First-principles data

Within HSE06, monoclinic AuBrF (No. 12) is found to have a calculated band gap of 1.93 eV.
monoclinic OH2Br2Cl2 (No. 8) was studied in HSE06, where its calculated band gap equals 3.34 eV.